DFT results

Crystal & Space group & Functional & Result \\
\hline
silicon(IV) oxide & No. 33 & DFT-PBE & unit-cell volume (12 atoms) 185.7 Å³ \\
CaNiSi$_{2}$ & No. 63 & DFT-r2SCAN & volume of the unit cell 266.7 Å³; number of atoms in the cell 16 \\
RbNa(IO3)2 & R3 & DFT-r2SCAN & unit-cell volume (hexagonal axes) 530.1 Å³; number of formula units Z 3 \\
V$_{2}$CuGa & No. 11 & DFT-r2SCAN & unit cell volume 105.3 Å³; number of atoms in the cell 8 \\
SnTeH$_{2}$ & No. 166 & r2SCAN+rVV10 & unit-cell volume (hexagonal axes) 387.8 Å³; number of formula units Z 6 \\
trisilver arsenate & No. 218 & DFT-PBEsol & volume of the unit cell 226.3 Å³; number of atoms in the cell 16 \\
K$_{3}$HgNi$_{2}$F$_{9}$ & No. 164 & r2SCAN+U & conventional cell volume 218.2 Å³; number of formula units Z 1 \\
CeNiAl & No. 189 & DFT-r2SCAN & conventional cell volume 164.4 Å³; number of formula units Z 3; volume per atom 18.27 Å³ \\
V3NbMn2 & P4/mmm & DFT-r2SCAN & unit-cell volume 78.27 Å³; number of atoms in the cell 6 \\
Be$_{12}$BC$_{5}$ & No. 123 & DFT-r2SCAN & cell volume (18 atoms) 124.4 Å³; volume per atom 6.910 Å³ \\
ScIrSi$_{3}$ & No. 107 & optB86b-vdW+U & conventional cell volume (Z = 2) 163.5 Å³ \\
PbHgZn$_{2}$Te$_{4}$ & No. 156 & DFT-r2SCAN & unit cell volume 274.8 Å³; number of formula units Z 1 \\